With LDA, we obtain for the (001) surface of Zr2TaC2N in I4/mmm (6.8 Å film) an E_vac − E_F of 3.15 eV.
With PBEsol, we obtain for a (100) film of Sn (about 9 Å thick, with Al for the outermost Sn) an E_vac − E_F of 4.15 eV.
Calculations on the (10-11) face of Pd2Cu3 in R-3m (9.3 Å thick) with PBE yield an E_vac − E_F of 4.72 eV.
Calculations on the (11-20) face of TiCrC2 in R-3m (7.3 Å thick) with RPBE yield an E_vac − E_F of 4.00 eV.